Simulation summary

r²SCAN+rVV10 run on Co2Ni5Ga4Sb4 (R-3m) finished: net moment = 0.00 μB per formula unit